Simulation summary

At the PET-MAD level, AlBe4O4N (R-3m, rhombohedral) (temperature: 2400) shows a difference between the largest and the smallest expansion along the cell's axes, from 300 K to 2400 K, in dynamics under a universal potential of 4.4 10⁻⁶/K.